MgZnO2 (P3m1) was studied in r²SCAN, quasi-harmonic to first order, where its mean linear thermal expansion at 300 K by r2SCAN equals 4.5 10⁻⁶/K, its mean linear thermal expansion from 300 to 1000 K by r2SCAN equals 6.3 10⁻⁶/K, its mean Grüneisen parameter at 300 K by r2SCAN equals 0.66 and its thermal pressure coefficient at 300 K by r2SCAN equals 1.77 MPa/K.

Sc2SbTe (P63/mmc) was studied in r²SCAN+rVV10, quasi-harmonic to first order, where its mean linear thermal expansion at 300 K by r2SCAN equals 11.4 10⁻⁶/K, its mean linear thermal expansion from 300 to 1000 K by r2SCAN equals 12.0 10⁻⁶/K, its mean Grüneisen parameter at 300 K by r2SCAN equals 1.51 and its thermal pressure coefficient at 300 K by r2SCAN equals 2.38 MPa/K.

Within r²SCAN, quasi-harmonic to first order, IrSi3As3 (Cm) is found to have a mean linear thermal expansion at 300 K by r2SCAN of 5.6 10⁻⁶/K, a mean linear thermal expansion from 300 to 1000 K by r2SCAN of 6.3 10⁻⁶/K, a mean Grüneisen parameter at 300 K by r2SCAN of 1.05 and a thermal pressure coefficient at 300 K by r2SCAN of 2.02 MPa/K.